{"formula": "TiVN2", "sg": "R-3m", "case": "+2.4% uniaxial strain along [11-20], other dimensions held", "xc": "r²SCAN", "mean nearest-neighbor separation [Å]": 2.083, "shortest bond length from Ti to its first coordination sphere [Å]": 2.092, "maximum distance from Ti to its first-shell neighbors [Å]": 2.116}
{"formula": "Zr4C2PSe", "sg": "P-6m2, #187", "case": "using the Ti4C2PSe cell parameters", "xc": "r²SCAN", "mean nearest-neighbor separation [Å]": 2.284, "average distance from the Zr site to its 3 nearest neighbors [Å]": 2.207}
{"formula": "V6C3N2", "sg": "C2/m, #12", "case": "using the Ti6C3N2 cell parameters", "xc": "r²SCAN", "mean nearest-neighbor separation [Å]": 1.983, "average distance from the V site to its 5 nearest neighbors [Å]": 2.113}
{"formula": "CdCu2O3", "sg": "Pmmn, #59", "case": "using the SrCu2O3 cell parameters", "xc": "GGA-PBEsol", "mean nearest-neighbor separation [Å]": 2.018, "average distance from the Cd site to its 8 nearest neighbors [Å]": 2.630}
{"formula": "InAl5As3P3", "sg": "P3m1, #156", "case": "(0001) plane strained biaxially by -3%, remaining dimensions unchanged", "xc": "HSE", "mean nearest-neighbor separation [Å]": 2.375, "shortest bond length from P to its first coordination sphere [Å]": 2.343, "maximum distance from P to its first-shell neighbors [Å]": 2.361}
{"formula": "WV2O6", "sg": "P42/mnm, #136", "case": "uniaxial strain ∥ [100]: +1.5%, transverse dimensions constant", "xc": "r²SCAN", "mean nearest-neighbor separation [Å]": 1.944, "shortest bond length from O to its first coordination sphere [Å]": 1.930, "maximum distance from O to its first-shell neighbors [Å]": 2.023}
{"formula": "1T-palladium diselenide(11-20) surface", "case": "thickness t = 9.4 Å", "xc": "r²SCAN", "mean nearest-neighbor separation [Å]": 2.444, "film thickness t from the outermost nuclear positions [Å]": 7.083, "shortest interatomic distance [Å]": 2.409}
{"formula": "CdIn2GeSbAs3", "sg": "Cm, #8", "case": "uniaxial strain ∥ [010]: +1.5%, transverse dimensions constant", "xc": "r²SCAN", "mean nearest-neighbor separation [Å]": 2.561, "shortest bond length from Sb to its first coordination sphere [Å]": 2.636, "maximum distance from Sb to its first-shell neighbors [Å]": 2.815}
{"formula": "LaMnTiGe2(100) surface", "sg": "I-4m2, #119", "case": "thickness t = 4.1 Å", "xc": "GGA-PBEsol", "remark": "doubtful", "mean nearest-neighbor separation [Å]": 2.568, "film thickness t from the outermost nuclear positions [Å]": 3.266, "shortest interatomic distance [Å]": 2.408}
{"formula": "BaIrRhSi2", "sg": "I-4m2", "case": "(100) surface, 6.1 Å film", "xc": "r²SCAN", "mean nearest-neighbor separation [Å]": 2.549, "film thickness t from the outermost nuclear positions [Å]": 5.177, "shortest interatomic distance [Å]": 2.276}
{"formula": "HfNb2TiO8(100) surface", "sg": "Imm2, #44", "case": "thickness t = 10.1 Å", "xc": "r²SCAN", "mean nearest-neighbor separation [Å]": 1.939, "film thickness t from the outermost nuclear positions [Å]": 9.281, "shortest interatomic distance [Å]": 1.801}
{"formula": "LaPdPb2", "sg": "Cmcm, #63", "case": "using the LaPdSn2 cell parameters", "xc": "r²SCAN", "mean nearest-neighbor separation [Å]": 2.829, "average first-shell bond length around the Pb site [Å]": 2.722}